Calculated properties

compound; space group; system; functional; remark; surface energy [J/m2]
CdSiN2(110) surface; I-42d; 6.7-Å-thick slab; HISS+SOC; doubtful: it includes the strain energy of another functional's geometry; 2.03